Simulation summary

crystal, space group, functional, remark, result
Ga2Ir3Th, "P6/mmm, #191", DFT (r2SCAN), -, total magnetic moment per formula unit 0.00 μB
Cd7GdHg7LiSe8Te8, "P1, #1", HSEsol, -, net magnetic moment 7.00 μB/formula unit
Cu2MgO4, "I4_1/amd, #141", r2SCAN+U, -, total magnetic moment per formula unit 0.00 μB
As2CuMg2O8, "P-1, #2", DFT (PBEsol), other calculations of this phase find no net moment, total magnetic moment 1.00 μB/formula unit